When PbCdSe2 (space group P63mc) (-4.5% uniaxial strain along [11-20]) is calculated with GLLB-SC, the computed E_g is 1.96 eV.
When Cu6SbSn (space group P-6m2) is calculated with PBEsol, the computed E_g is 0.00 eV.
We ran G0W0 with spin-orbit coupling on HgAu2SiSe3S (space group Cm) and found that its computed E_g is 1.32 eV.
When LiMgZnF6 (space group P42nm) is calculated with HSE06, the computed E_g is 0.81 eV.
We ran HSE03 on PdSr3Ba (space group I4mm) and found that its computed E_g is 0.00 eV.
When ZrRb2I4Br2 (space group I4/mmm) is calculated with r2SCAN+rVV10, the computed E_g is 2.04 eV.
We ran HISS on CuMo2Ti3 (space group P4/mmm) and found that its computed E_g is 0.00 eV.
We ran DD-r2SCANH with spin-orbit coupling on RhAsSe (space group P2_13) and found that its computed E_g is 1.34 eV.
When BeSiAsP (space group Cc) is calculated with an optimally tuned hybrid with spin-orbit coupling, the computed E_g is 1.81 eV.
When InNa4SbO6 (space group C2) is calculated with HSE06, the computed E_g is 4.11 eV.
We ran rev-vdW-DF2 on V3TeSe (space group Cmcm) and found that its computed E_g is 0.00 eV.
When MgTiPd2Sb2 (space group I-42d) is calculated with HSE06, the computed E_g is 0.65 eV.
When FePt3Zn2 (space group P4/mmm) is calculated with r2SCAN, the computed E_g is 0.00 eV.
When KFr3H4 (space group Cmmm) is calculated with r2SCAN+rVV10, the computed E_g is 1.98 eV.
When C10H10N8 (space group P21/c) is calculated with r2SCAN+rVV10, the computed E_g is 1.46 eV.
When Hf3MoN6 (space group Cmc21) is calculated with G0W0 with spin-orbit coupling, the computed E_g is 2.47 eV.
We ran r2SCAN+rVV10 on Pb2AgTlTe2 (space group P3m1) (remark: without spin-orbit coupling) and found that its computed E_g is 0.00 eV.
When TiSi2C3 (space group I-4m2) (+1.5% uniaxial strain along [001], other dimensions held) is calculated with LDA, the computed E_g is 0.76 eV.
We ran r2SCANh on CsYTe3O8 (space group R-3) and found that its computed E_g is 4.60 eV.
We ran SCAN on BiLaO3 (space group R-3) and found that its computed E_g is 3.08 eV.
We ran HSE06 on CrPdF6 (space group R-3) and found that its computed E_g is 2.38 eV.
We ran r2SCAN+rVV10 on SrCaSn4Se6 (space group C2/m) (remark: doubtful: the cells may differ in a second way, such as a distortion that only some of them made, so their differences needn't come from the stated change) and found that its computed E_g is 0.75 eV.
We ran r2SCAN+rVV10 on CrTeS (space group P3m1) and found that its computed E_g is 0.00 eV.
When Cu3AgZn2Sn2S8 (space group P1) is calculated with revM06, the computed E_g is 2.53 eV.
When NdSO5H (space group P2_1/c) is calculated with r2SCAN (remark: 4f levels left out), the computed E_g is 6.20 eV.
We ran GW (G0W0 from r2SCAN) on Li2BaMgP2O8 (space group P-3) and found that its computed E_g is 9.38 eV.
We ran HISS+SOC on a (11-20) slab of SnBa2Te3 (space group P-3m1) (9.5 Å film) and found that its computed E_g is 2.03 eV.
We ran PBEsol on W3Ta2C2N3 (space group Amm2) (-1.5% biaxial strain in the (010) plane) and found that its computed E_g is 0.00 eV.
When Ca3Pd4In7 (space group C2/m) is calculated with r2SCAN, the computed E_g is 0.00 eV.
We ran HSE06 on PuSrBaN3 (space group C2/c) and found that its computed E_g is 1.14 eV.
We ran HSE06 on OsFr2O2F4 (space group C2/m) and found that its computed E_g is 3.16 eV.
We ran LDA on AlB3N4 (space group Pm) (-0.5% uniaxial strain along [001]) and found that its computed E_g is 2.68 eV.